{"formula": "amorphous Sb50Ga13Si7S30", "xc": "r2SCAN+rVV10", "remark": "a learned potential made the glass; the alloy has partly unmixed", "density [g/cm³]": 4.78}